First-principles data

1. K2SnAs2S6 (P-3), holes: r2SCAN + SOC 600 K Seebeck coefficient when doped to 1e+18 carriers per cubic centimeter 766 μV/K, 600 K Seebeck coefficient when doped to 1e+19 carriers per cubic centimeter 567 μV/K, 600 K Seebeck coefficient when doped to 1e+20 carriers per cubic centimeter 369 μV/K, 600 K Seebeck coefficient when doped to 1e+21 carriers per cubic centimeter 170 μV/K
2. Ca5Te4Se (Immm), holes: HSE06 + SOC 600 K Seebeck coefficient when doped to 1e+18 carriers per cubic centimeter 515 μV/K, 600 K Seebeck coefficient when doped to 1e+19 carriers per cubic centimeter 323 μV/K, 600 K Seebeck coefficient when doped to 1e+20 carriers per cubic centimeter 157 μV/K, 600 K Seebeck coefficient when doped to 1e+21 carriers per cubic centimeter 42 μV/K
3. MgS2O6F2 (P-3), electrons: HSE06 + SOC 600 K Seebeck coefficient when doped to 1e+18 carriers per cubic centimeter -514 μV/K, 600 K Seebeck coefficient when doped to 1e+19 carriers per cubic centimeter -318 μV/K, 600 K Seebeck coefficient when doped to 1e+20 carriers per cubic centimeter -139 μV/K
4. Lu(OH)2Cl (P2_1/m, monoclinic), electrons: HSE06 + SOC 600 K Seebeck coefficient when doped to 1e+18 carriers per cubic centimeter -586 μV/K, 600 K Seebeck coefficient when doped to 1e+19 carriers per cubic centimeter -388 μV/K, 600 K Seebeck coefficient when doped to 1e+20 carriers per cubic centimeter -202 μV/K, 600 K Seebeck coefficient when doped to 1e+21 carriers per cubic centimeter -74 μV/K
5. ferroelectric lithium niobate (R3c, rhombohedral), holes: HSE06 + SOC 600 K Seebeck coefficient when doped to 1e+18 carriers per cubic centimeter 857 μV/K, 600 K Seebeck coefficient when doped to 1e+19 carriers per cubic centimeter 659 μV/K, 600 K Seebeck coefficient when doped to 1e+20 carriers per cubic centimeter 462 μV/K, 600 K Seebeck coefficient when doped to 1e+21 carriers per cubic centimeter 269 μV/K
6. strontium niobium oxide (SrNb8O14) (Pbam, orthorhombic), holes: HSE06 + SOC 600 K Seebeck coefficient when doped to 1e+18 carriers per cubic centimeter 744 μV/K, 600 K Seebeck coefficient when doped to 1e+19 carriers per cubic centimeter 592 μV/K, 600 K Seebeck coefficient when doped to 1e+20 carriers per cubic centimeter 394 μV/K, 600 K Seebeck coefficient when doped to 1e+21 carriers per cubic centimeter 193 μV/K
7. ThGeS (I4/mmm, tetragonal), holes: HSE06 + SOC 600 K Seebeck coefficient when doped to 1e+18 carriers per cubic centimeter 55 μV/K, 600 K Seebeck coefficient when doped to 1e+19 carriers per cubic centimeter 54 μV/K, 600 K Seebeck coefficient when doped to 1e+20 carriers per cubic centimeter 50 μV/K
8. LaGaTeO6 (P-31c, trigonal), electrons: r2SCAN + SOC 600 K Seebeck coefficient when doped to 1e+18 carriers per cubic centimeter -518 μV/K, 600 K Seebeck coefficient when doped to 1e+19 carriers per cubic centimeter -322 μV/K, 600 K Seebeck coefficient when doped to 1e+20 carriers per cubic centimeter -146 μV/K, 600 K Seebeck coefficient when doped to 1e+21 carriers per cubic centimeter -35 μV/K
9. CaV2O6 (C2/m), electrons: r2SCAN + SOC 600 K Seebeck coefficient when doped to 1e+18 carriers per cubic centimeter -850 μV/K, 600 K Seebeck coefficient when doped to 1e+19 carriers per cubic centimeter -652 μV/K, 600 K Seebeck coefficient when doped to 1e+20 carriers per cubic centimeter -454 μV/K, 600 K Seebeck coefficient when doped to 1e+21 carriers per cubic centimeter -256 μV/K
10. barium strontium magnesium antimonide (BaSrMgSb2) (Cmc2_1, orthorhombic), holes: HSE06 + SOC 600 K Seebeck coefficient when doped to 1e+18 carriers per cubic centimeter 497 μV/K, 600 K Seebeck coefficient when doped to 1e+19 carriers per cubic centimeter 305 μV/K, 600 K Seebeck coefficient when doped to 1e+20 carriers per cubic centimeter 150 μV/K, 600 K Seebeck coefficient when doped to 1e+21 carriers per cubic centimeter 46 μV/K
11. Cs2LiScI6 (P-3m1), electrons: HSE06 + SOC 600 K Seebeck coefficient when doped to 1e+18 carriers per cubic centimeter -705 μV/K, 600 K Seebeck coefficient when doped to 1e+19 carriers per cubic centimeter -507 μV/K, 600 K Seebeck coefficient when doped to 1e+20 carriers per cubic centimeter -313 μV/K, 600 K Seebeck coefficient when doped to 1e+21 carriers per cubic centimeter -140 μV/K
12. Ba8HfTi7O24 (I4mm), holes: r2SCAN + SOC 600 K Seebeck coefficient when doped to 1e+18 carriers per cubic centimeter 717 μV/K, 600 K Seebeck coefficient when doped to 1e+19 carriers per cubic centimeter 519 μV/K, 600 K Seebeck coefficient when doped to 1e+20 carriers per cubic centimeter 322 μV/K, 600 K Seebeck coefficient when doped to 1e+21 carriers per cubic centimeter 132 μV/K